Computed values

Formula; Case; Functional; E_ads(O) from BEEF-vdW [eV]; CO adsorption energy (BEEF-vdW) [eV]; ΔE_O* − ΔE_CO* (BEEF-vdW) [eV]
FeSi-type PtGa; (1 0 0) surface plane, slab: large; BEEF-vdW, on RPBE's structures; 0.73; -1.04; 1.77